TiHg2NaF6 (P-1) by r2SCAN+U → D_calc 5.52 g/cm³, ΔE vs. competing phases 14 meV per atom
Bi2Tl3Cs3 (Cmcm) by DFT (PBE) → D_calc 5.70 g/cm³, ΔE vs. competing phases -42 meV per atom, E_coh 1.94 eV atom⁻¹
ZrAg2Br6 (R-3) by r2SCAN+rVV10 → D_calc 5.13 g/cm³, ΔE vs. competing phases 6 meV per atom, E_coh 3.42 eV atom⁻¹
cubic antiperovskite AuCa3N by r2SCAN+rVV10 → D_calc 5.02 g/cm³, ΔE vs. competing phases 31 meV per atom, E_coh 3.90 eV atom⁻¹, DOS(EF) 0.48 per eV per atom
CuCaO2 (P4/mmm) by DFT (r2SCAN) → D_calc 4.85 g/cm³, E_coh 4.92 eV atom⁻¹
calcium thiocyanate (Ca(SCN)2) (P21/c) by r2SCAN+rVV10 → D_calc 1.97 g/cm³, ΔE vs. competing phases 230 meV per atom, E_coh 5.26 eV atom⁻¹
Ga2ZnZr (P4/mmm) by DFT (PBEsol) → D_calc 7.59 g/cm³, DOS(EF) 0.24 per eV per atom
Sillén-type BaBiO2Br (Cmcm) by r2SCAN+rVV10 → D_calc 6.71 g/cm³, ΔE vs. competing phases -76 meV per atom, E_coh 4.58 eV atom⁻¹
BiTiCa (P4/nmm) by DFT (r2SCAN) → D_calc 6.27 g/cm³, E_coh 3.61 eV atom⁻¹, DOS(EF) 0.07 per eV per atom
Ba2RaSb2 (P-3m1) by r2SCAN+rVV10 → D_calc 5.49 g/cm³, ΔE vs. competing phases 11 meV per atom, E_coh 3.58 eV atom⁻¹
Tc2PH (P63/mmc) by DFT (r2SCAN) → D_calc 8.77 g/cm³, E_coh 4.86 eV atom⁻¹, DOS(EF) 0.551 per eV per atom
β-tantalum hemihydride by r2SCAN+rVV10 → D_calc 15.71 g/cm³, ΔE vs. competing phases -18 meV per atom, E_coh 6.54 eV atom⁻¹, DOS(EF) 0.47 per eV per atom